- K3LaBi2Te6 (C2/m): r2SCAN+rVV10 hull distance 7 meV atom⁻¹, atomization energy per atom 3.32 eV/atom, D_calc 5.37 g/cm3, ΔH_f (incl. SOC) -1.014 eV/atom
- trigonal Ca2EuBi2 (P-3m1): r2SCAN+rVV10 hull distance 32 meV atom⁻¹, atomization energy per atom 3.43 eV/atom, D_calc 5.91 g/cm3, ΔH_f (incl. SOC) -1.025 eV/atom